| Crystal | Space group | Case | Method | Remark | Result | expt. |
|---|---|---|---|---|---|---|
| TiCoAuGa | No. 119 | at 4 GPa | r²SCAN | - | a-axis lattice constant 3.985 angstrom; cell length c 7.146 angstrom; density 10.93 g/cm3; mean distance to the closest neighbouring atom 2.676 angstrom; mean distance d<sub>avg</sub> of the 12 nearest atoms from the Au site 2.723 angstrom | - |
| Ti3Fe2Pd | P4/mmm | - | r²SCAN | metallic, and in good metals electrons carry most of the heat | B/G 2.38; longitudinal wave velocity 5.57 km/s; transverse sound velocity 2.89 km/s; average speed of sound 3.23 km/s; T<sub>Debye</sub> 398 K; theoretical minimum κ<sub>L</sub> 1.1 W/m·K | - |
| FePt<sub>3</sub>Ni<sub>4</sub>(0 1 0) surface | No. 71 | 9.4 Å film | r²SCAN+rVV10 | - | E<sub>vac</sub> − E<sub>F</sub> 5.2 eV | - |
| Ca<sub>2</sub>Pd<sub>3</sub>Ga | No. 166 | - | GGA-PBEsol | - | lowest zone-centre optic mode frequency (negative when imaginary) 87.25 cm⁻¹; phonon contribution to the basal-plane electrical resistivity at room temperature 19.77 μΩ cm; phonon-induced electrical resistivity in the c direction at room temperature 8.832 μΩ cm; dimensionless electron–phonon coupling λ<sub>el</sub>-ph 0.252; electronic mean free path ℓ at room temperature 11.96 nm | - |
| caesium perbromate | No. 141 | - | r²SCAN | - | energy above the convex hull 256 meV/atom; cohesive energy 2.67 eV per atom; density 3.78 g/cm3 | - |
| CuZnPtO4 | Imma | - | r²SCAN+U | - | energy above the convex hull 0.0 meV/atom; density 8.30 g/cm3; ΔE<sub>f</sub> with SOC -1.071 eV per atom | - |
| SrAcAlS<sub>4</sub> | No. 11 | - | r²SCAN+SOC | - | spin splitting of the valence band 0.00 meV; valence-band spin-splitting strength α<sub>v</sub> 0.00 eV Å; spin splitting Δ<sub>CB</sub> 0.00 meV; spin-splitting strength α in the conduction band 0.00 eV Å | - |
| SnO | Cmce | - | GW (G₀W₀@r²SCAN) | - | calculated band-gap energy 2.3 eV | SnO (P4/nmm): band gap = 0.7 eV (indirect, optical absorption) |
| IrRu<sub>6</sub> | No. 166 | - | PBEsol+DMFT | - | calculated band-gap energy 0.0 eV | - |
| Ga<sub>2</sub>Al<sub>3</sub>O<sub>8</sub> | No. 12 | -1% uniaxial strain along [100] | GGA-PBEsol | - | atomic volume 10 Å³/atom | - |
| Li<sub>6</sub>FeV<sub>3</sub>(PO<sub>4</sub>)<sub>6</sub> | No. 1 | - | r²SCAN+U | - | energy above the convex hull 25 meV/atom; density 3.06 g/cm3 | - |
| Mn3PS8 | R-3m | at 300 K | r²SCAN+rVV10 | - | third-order anharmonic force in classically sampled thermal configurations as a percent of the harmonic force 16; four-phonon percentage of the total scattering rate of heat-carrying phonons 5; off-diagonal contribution to lattice thermal conductivity in percent 1 | - |